Calculated properties

RPBE run on Mn₂FeRh₄Sb (1 0 0) (P4/mmm) finished: ΔE_O (RPBE) = -0.29 eV